Simulation summary

At the r2SCAN level, orthorhombic C₂HfN₂NbSc₂ (space group Cmmm, no. 65) shows a net magnetic moment of 0.00 μB per formula unit.
According to r2SCAN0, HfMoO4 (space group Cmmm) (remark: the magnetic order is undecided) has a net magnetic moment of 2.00 μB per formula unit.
At the r2SCAN+rVV10 level, hexagonal Cu₃SSe₂ (space group P6₃/mmc, no. 194) shows a net magnetic moment of 0.00 μB per formula unit.
According to LDA, orthorhombic nickel(II) niobate (NiNb₂O₆) (space group Pbcn, no. 60) (remark: in its own antiferromagnetic order) has a net magnetic moment of 0.00 μB per formula unit.